Calculated properties

- GeSiSe₃ (C2/m, monoclinic), Se antisite on the Si site: HSE06 (remark: further charges may be stable) acceptor ionization energy (0/−) 0.43 eV, E_CBM - E(0/−) 1.11 eV, E(−/2−) - E_VBM 0.66 eV, E_CBM - E(−/2−) 0.89 eV
- rubidium zirconium phosphate (R-3c, rhombohedral), Cl atom occupying an O lattice site, 36f (0.05, 0.21, 0.2): HSE06 E(+/−) - E_VBM 4.26 eV, E_CBM - E(+/−) 2.07 eV
- Ba5SnTe6 (C2/m), Dy on Sn's site: HSE06 (remark: 4f levels left out) E(+/0) - E_VBM 2.30 eV, donor ionization energy (+/0) 0.00 eV
- BaLaAgSe₂S (Cmcm, orthorhombic), N atom occupying a S lattice site: DD-RSH-CAM acceptor ionization energy (0/−) 0.80 eV, E_CBM - E(0/−) 1.81 eV
- KIO4 (I41/a), interstitial H: r2SCAN with HSE06 band edges E(+/0) - E_VBM 2.79 eV, donor ionization energy (+/0) 1.65 eV, acceptor ionization energy (0/−) 2.85 eV, E_CBM - E(0/−) 1.59 eV
- Sr2In2O5 (C2/m), interstitial H: r2SCAN with HSE06 band edges E(+/0) - E_VBM 3.01 eV, donor ionization energy (+/0) 0.02 eV
- MgHgSn₂P₄ (I-4, tetragonal), H at an interstitial site: r2SCAN+rVV10 with HSE06 band edges E(+/−) - E_VBM 1.22 eV, E_CBM - E(+/−) 0.12 eV
- hafnium disulfide (Fd-3m, cubic), Nb atom occupying a Hf lattice site: HSE06 E(+/0) - E_VBM 1.02 eV, donor ionization energy (+/0) 0.41 eV, acceptor ionization energy (0/−) 1.39 eV, E_CBM - E(0/−) 0.04 eV